Computed values

When interstitial H next to interstitial H in cubic Sc2O3 [Ia-3] is calculated with HSE06, the (2+/0) transition level above the valence band is 3.45 eV, the (2+/0) transition level below the conduction band is 2.25 eV, the (0/2-) transition level above the valence band is 4.09 eV and the (0/2-) transition level below the conduction band is 1.61 eV.